Calculated properties

Ni2 Ti3 Zn3 (P4/mmm, No. 123) by DFT (r2SCAN) → total magnetization 0.00 μB per formula unit
H2 K1 O4 P1 (Fdd2, No. 43) by DFT (r2SCAN) → net moment per formula unit 0.00 μB
FePt2Ni (C2/m) by r2SCAN+rVV10 (remark: another spin order may be lower) → total magnetic moment 5.17 μB per formula unit
Al1 Co5 Cu1 (I4mm, No. 107) by DFT (r2SCAN) (remark: another spin order may be lower) → magnetic moment 8.08 μB/formula unit
Pb3 Se1 Zr5 (P63/mcm, No. 193) by DFT (r2SCAN) → total magnetic moment per formula unit 0.00 μB
C1 N1 Ti2 (Pmma, No. 51) by DFT (r2SCAN) → total magnetic moment 0.00 μB per formula unit
PrHI2 (P63/mmc) by HSE06+D3(BJ) (remark: another spin order may be lower) → total magnetic moment 2.0 μB/formula unit
Co3Pt (P-6m2) by r2SCAN+rVV10 → net moment per formula unit 5.83 μB
Ba3 I8 Tl2 (C2, No. 5) by r2SCAN+rVV10 → magnetic moment 0.00 μB per formula unit
Ge3 In2 O2 (P-421m, No. 113) by DFT (r2SCAN) → total spin moment per formula unit 0.00 μB
C2 Hf3 Hg1 (P63/mmc, No. 194) by DFT (r2SCAN) → net magnetic moment 0.00 μB per formula unit
NiPd3 (Pm-3m) by DFT (PBE) (remark: doubtful) → net moment 1.55 μB/formula unit
Ca1 O4 W1 (I41/a, No. 88) by r2SCANh → magnetic moment per formula unit 0.00 μB
Y3ONS2 (C2/m) by DFT (r2SCAN) → magnetic moment 0.00 μB/formula unit
B1 Cl1 Hf1 (Cmcm, No. 63) by r2SCAN+rVV10 → total magnetic moment 0.00 μB/formula unit
Ni1 O4 W1 (P-1, No. 2) by DFT (r2SCAN) (remark: not the ground state; doubtful: two programs disagree under PBEsol) → magnetic moment 2.00 μB per formula unit
Hg2 K1 Sr1 (P4/mmm, No. 123) by DFT (r2SCAN) → magnetic moment 0.00 μB/formula unit
K3 O12 Ta2 W2 (P4/mmm, No. 123) by DFT (r2SCAN) → magnetic moment per formula unit 0.00 μB
Ca1 Ge3 Ni2 (I4/mmm, No. 139) by DFT (r2SCAN) → total magnetic moment 0.00 μB per formula unit
Al1 Au1 Nd1 (P-62m, No. 189) by v2-sregTM (remark: another spin order may be lower) → magnetic moment 3.36 μB per formula unit
As1 Se1 Zr1 (P4/nmm, No. 129) by DFT (r2SCAN) → net moment 0.00 μB/formula unit
Ce1 Cu1 Re2 Si2 (Cmcm, No. 63) by DFT (PBE) → net magnetic moment 0.00 μB/formula unit
Mn4Fe8Co3Ni (I4mm) by DFT (PBEsol) (remark: another spin order may be lower) → magnetic moment per formula unit 31.27 μB
Mn1 Os1 Sc1 (Cmcm, No. 63) by DFT (r2SCAN) → net moment 0.16 μB/formula unit